DFT results

Ag$_2$ScCrO$_4$ [R$\bar{3}$m] / r2SCAN+U (remark: the magnetic order is undecided) / net magnetic moment: 3.00 μB per formula unit
TiCoCuIr [F$\bar{4}$3m] / DFT (r2SCAN) (remark: doubtful; another spin order may be lower) / net magnetic moment: 1.22 μB per formula unit